Calculated properties

When Si substituting for V (12-fold site) in V5Se4 (I4/m) (20% Si) is calculated with WC, the DOS within ~0.4 eV of EF is 0.699 states/eV per atom.
We ran r²SCAN on Al3Ca2Pt2Sn (#8) and found that its ε″ (interband, 0.5 eV) is 62, its ε″ (interband, 0.75 eV) is 40, its ε″ (interband, 1 eV) is 24, its ε″ (interband, 1.25 eV) is 18, its ε″ (interband, 1.5 eV) is 16 and its ε″ (interband, 2 eV) is 14.
We ran r²SCAN on Ba2BeO5Sr2 (#63) and found that its ρ is 5.23 g/cc, its E_hull (compound itself excluded from the hull) is 81 meV per atom and its cohesive energy per atom is 5.40 eV per atom.
When La8Nb7O22 (#37) is calculated with r²SCAN, the ΔEf is -3.25 eV per atom.
We ran r²SCAN on CuRh2Sc4Zn (#166) (remark: metallic, and in good metals electrons carry most of the heat) and found that its Pugh's ratio B/G is 2.83, its vl is 5.23 km/s, its transverse acoustic velocity is 2.56 km/s, its average sound velocity is 2.88 km/s, its Debye temperature is 333 K and its minimum lattice thermal conductivity κ_min is 0.87 W/(m K).
When an I4/mmm Ba2SnO4(001)/Pn-3m SiC2N4(100) junction is calculated with r2SCAN+rVV10 with HSE06 band edges, the hole barrier from Ba2SnO4 into SiC2N4 is -0.09 eV and the electron barrier from SiC2N4 into Ba2SnO4 is -1.23 eV.
We ran r²SCAN on CoHf2Sc (#62) and found that its Vzz(Sc) is -2.13 ×10²¹ V/m², its η of the EFG at Sc is 0.63, its Sc quadrupolar coupling constant CQ (absolute value) is 11.3 MHz, its maximum scandium nuclear quadrupole resonance (NQR) frequency is 2.33 MHz, its Vzz(Hf) is 15.9 ×10²¹ V/m² and its η of the EFG at Hf is 0.68.
When AgF8Na2Zn (#2) is calculated with r²SCAN, the VB1–VB2 splitting in the spin channel of the VBM is 0.00 eV.
We ran r²SCAN on Pt7Si2Zr (#139) and found that its unscreened Drude plasma energy is 4.44 eV, its lowest principal unscreened plasma frequency is 3.83 eV, its lowest plasmon energy is 17.39 eV, its solar absorptivity of the opaque material is 44 %, its T_vis of a 10 nm film is 13 % and its width of the energy range where the principal components of Re ε differ in sign is 0.00 eV.
We ran r2SCAN with HSE06 band edges on the Ge vacancy in BaGe2 (#62) (4c position, (x, y, z) = (0.42, 0.25, 0.59)) and found that its spectral width of the emission at T = 300 K (e⁻ capture, initial q = +1) is 0.22 eV.
When CoO6RuSr2 (#12) is calculated with r2SCAN+U, the vibrational free energy at 50 K is 58 meV per atom, the vibrational free energy at 100 K is 56 meV per atom, the vibrational free energy at 200 K is 45 meV per atom, the vibrational free energy at 298 K is 26 meV per atom, the vibrational free energy at 600 K is -69 meV per atom and the vibrational free energy at 1000 K is -253 meV per atom.
When AlIr4Mg3 (#123) is calculated with r²SCAN, the ρλ along the worst axis is 13.4 ×10⁻¹⁶ Ω m².
When As2Po4Sn (#166) is calculated with r2SCAN+rVV10, the density of states at the Fermi energy is 0.050 per eV per atom.
We ran r²SCAN on LaTiVO6 (P4mm) and found that its volume per atom is 12.4 Å^3/atom.
When NiRhSi2 (#99) is calculated with r²SCAN, the Bader partial charge averaged over Ni sites is -0.44 e, the Bader partial charge averaged over Rh sites is -0.96 e and the Bader partial charge averaged over Si sites is 0.70 e.
We ran r²SCAN on BaZnGa (C2/m) and found that its shortest Zn–Ga bond length is 2.58 Å and its shortest Ba–Ga bond length is 3.46 Å.
When AlB4N5 (#82) (uniaxial strain ∥ [001]: -1.5%) is calculated with GGA-PBEsol (remark: doubtful), the average electron effective mass is 0.46 mₑ.
When interstitial Bi in Bi2Si2O7 (C2/m) is calculated with HSE, the (+/3+) defect level above the top of the valence band is 1.41 eV and the (+/3+) defect level below the bottom of the conduction band is 2.07 eV.
When AgCu2Pd3 (#164) is calculated with GGA-PBEsol, the volume per atom is 13.9 Å^3/atom.
We ran HSE on the complex formed by Li incorporated on the Zn sublattice and Si incorporated on the Ga sublattice in GaInO4Zn (#10) (alloy in an ordered configuration) and found that its Eb for (Li_Zn-Si_Ga)^{+} from Li_Zn^{0} + Si_Ga^{+} (positive = bound) is 0.24 eV and its Eb for (Li_Zn-Si_Ga)^{0} from Li_Zn^{-} + Si_Ga^{+} (positive = bound) is 0.45 eV.
When In2Ni6Sc3Zn (#71) is calculated with TM (remark: doubtful: it includes the strain energy of another functional's geometry), the ΔEf is -0.43 eV per atom.
When Ag2AuPS4 (#42) is calculated with r2SCAN + SOC, the valence-band spin splitting Δv is 0.00 meV, the spin-splitting coefficient αVB is 0.14 eV Å, the SOC-induced conduction-band spin splitting is 10 meV and the spin-splitting strength α in the conduction band is 0.57 eV Å.
We ran r²SCAN on AsGa3InP3 (#38) and found that its a-axis length is 3.966 Å, its lattice parameter b is 7.955 Å and its c is 11.26 Å.
We ran r2SCAN+rVV10 on As2Rb3 (#15) and found that its ρλ along the worst axis is 127 ×10⁻¹⁶ Ω m² and its charge-current spin polarization Pj is -100 %.
When an Al antisite on the Y site in YAP (AlO3Y) is calculated with DD-RSH-CAM, the (+/2+) defect level above the top of the valence band is 1.74 eV, the (+/2+) defect level below the bottom of the conduction band is 7.20 eV, the (0/+) defect level above the top of the valence band is 1.86 eV, the (0/+) defect level below the bottom of the conduction band is 7.08 eV, the (2-/0) defect level above the top of the valence band is 7.05 eV and the (2-/0) defect level below the bottom of the conduction band is 1.89 eV.
When EuMnOTe2 (#12) is calculated with r²SCAN, the size of the spin moment per europium atom with spin-orbit interaction included is 6.42 μB, the size of the spin moment per tellurium atom with spin-orbit interaction included is 0.14 μB and the total spin mag. moment incl. SO coupling is 10.16 μB per formula unit.
We ran GGA-PBEsol on Ba2BiI (#166) (remark: doubtful) and found that its εs is 15.0.
When P41212 Ti5Si4(001) on I4/mmm OsAl2(001) is calculated with r2SCAN+rVV10, the shortest distance across the interface is 2.37 Å and the interface dipole Δ is 0.52 eV.
We ran GGA-PBEsol on Hg3Zn2Al (Cmmm) and found that its frequency of the lowest Γ-point optical mode (negative values denote imaginary frequencies) is 19.59 1/cm.
When the (101) surface of Ba3In2O6 (I4/mmm) (ending in InO over O) is calculated with r²SCAN, the mean in-plane tensile surface stress is 1.5 N/m.
When P63mc CdS(0001)A on R-3m Sb2Te2Se(0001) is calculated with r2SCAN+rVV10, the W_sep is 0.37 J/m², the shortest distance across the interface is 3.18 Å and the interface dipole Δ is 0.60 eV.
When CaP2O6 (C2/c) is calculated with G0W0 from r2SCAN, the quasi-particle gap from single-shot GW is 9.47 eV.